| Crystal | Symmetry | Method | Result |
|---|---|---|---|
| Pt$_9$PdMg$_2$ | P4/mmm | r2SCAN | cell volume (12 atoms) 181.8 Å³; volume per atom 15.15 Å³ |
| CoAs | P6$_3$mc | PBEsol | cell volume 57.01 Å³; number of atoms in the cell 4 |